DFT results

Formula & Symmetry & Case & Theory & Remark & Result \\
\hline
CoPd5Si3 & I-4m2 & - & PBEsol & - & volume 14 Å³/atom \\
NaErF4 & I4_1/amd & - & PBE0 & 4f levels left out & theoretical least direct gap 9.92 eV \\
Sc2O2Se & P-3m1 & -3% strain applied along the [0001] axis & r2SCAN & - & mean transverse strain 0.894 % \\
MgTiRhGa & F-43m & - & PBEsol & - & volume 15 Å³/atom \\
Ca6AlN5 & P6_3/mcm & - & r²SCAN shifted to the HSE06 gap & - & refractive index at 589 nm (across c) 2.51; refractive index at 589 nm (along c) 2.34 \\
RaAg2GeS4 & I-42m & - & HSE06 & - & theoretical least direct gap 2.38 eV; theoretical band gap with spin-orbit coupling 1.70 eV; theoretical least direct gap with spin-orbit coupling 2.38 eV \\
Cs2Cu3SnF12 & R-3m & - & HSE06 & - & theoretical band gap 4.7 eV \\
CePtAl2 & Cmcm & - & r2SCAN & - & shear modulus 45.3 GPa; Young's modulus 115 GPa; Poisson ratio 0.27; density 7.79 g/cm³; hydrostatic bulk modulus 79.8 GPa; universal anisotropy index 0.69 \\
In4PAsSb2 & Pmm2 & biaxially strained by +0.5% in the (001) plane & optPBE-vdW & - & lowest optical phonon at the zone centre (negative if imaginary) 34.71 cm⁻¹ \\
Ti10AlSb5 & I422 & - & r2SCAN & - & mean Bader basin volume (Ti) 12.9 Å³; mean Bader basin volume (Al) 17.6 Å³; mean Bader basin volume (Sb) 28.7 Å³ \\
Pd7Cu4Sn & P-3m1 & recoil-free γ-ray resonance absorption by tin-119 & r2SCAN & - & isomer shift against CaSnO3 or SnO2 (Sn) 1.46 mm/s; quadrupole splitting (Sn) 0.34 mm/s; field gradient Vzz (Sn) -4.14 ×10²¹ V/m²; field gradient's asymmetry (Sn) 0.00 \\
Li5Sr2Al5 & P-6m2 & spin-orbit: if heavy & r²SCAN with the coupling to phonons & - & Sommerfeld coefficient γ in r2SCAN, with any correction for spin-orbit coupling 10.31 mJ/(mol K²) \\
ZnRhF6 & P-31c & - & HSE06 & - & theoretical band gap 2.3 eV \\
monoclinic HfO2 & P2_1/c & zirconium on the hafnium site next to magnesium on the hafnium site (Zr_Hf–Mg_Hf) & HSE06 & the host may rearrange around Mg_Hf–Zr_Hf(+1); a lower state of Mg_Hf–Zr_Hf(+1) may be missing & transition level above valence band (+1/0) 0.79 eV; transition level below conduction band (+1/0) 4.89 eV \\
Nb6Cr & C2/m & +0.5% strain applied along the [100] axis & PBEsol & - & density of states within about 0.2 eV of the Fermi level 1.268 states/eV per atom; energy relative to the unstrained cell 0.158 meV/atom; uniaxial stress, positive in tension 0.376 GPa \\
InTi3S6 & R-3 & - & r2SCAN & - & width of hyperbolic range 0.33 eV; mean interband ε2 from 800 to 2500 nm 4.9 \\
ζ′-Au5Sn & - & lithium on the gold site (Li_Au) (next to 10 Au and 2 Sn), site fraction 1/20 & r2SCAN & - & mean distance from the doped site to its 12 nearest neighbours 2.912 Å; change in volume per atom -0.794 % \\
Sr2Ca2P2O & I4/mmm & - & r²SCAN + spin-orbit coupling & - & undoped Seebeck coefficient (a, 900 K) -380 μV/K; undoped Seebeck coefficient (c, 900 K) -418 μV/K \\
La2Pt5Ga4 & Fmmm & - & r2SCAN & - & resistivity times mean free path along worst axis 33.1 ×10⁻¹⁶ Ω m² \\
KMnP2Se7 & P1 & - & r²SCAN+rVV10 & - & mean Bader charge (K) 0.85 e; mean Bader charge (Mn) 1.19 e; mean Bader charge (P) 0.51 e; mean Bader charge (Se) -0.44 e \\
TiSiP & P4/nmm & - & r2SCAN & - & density of states within about 0.2 eV of the Fermi level 0.329 states/eV per atom \\
Ti5Si3 on GaP(001) & - & - & r2SCAN & - & interface energy 0.264 J/m² \\
GeO & - & free-standing 2D crystal & LDA & - & ionization potential 5.9 eV \\
Ni3P (110) [I-4]/YSi2 (10-10) [P6/mmm] stack & - & - & r²SCAN+rVV10 & - & work of separation 2.82 J/m²; shortest distance across 2.20 Å; contact potential 0.32 eV \\